VNb2B6 [#191] | r2SCAN | bulk elastic modulus: 295 GPa
Rb2NaReO4 [I-4] | r2SCAN shifted to the HSE06 gap | refractive index for 589 nm light polarised normal to the c axis: 1.93 | refractive index for 589 nm light polarised parallel to the c-axis: 1.85
BaCdC2O6 [#148] | r2SCANh | mean atomic volume: 13.8 Å^3/atom
AsTe3 [#166] | r2SCAN+rVV10 | G: 9 GPa | elastic modulus: 27 GPa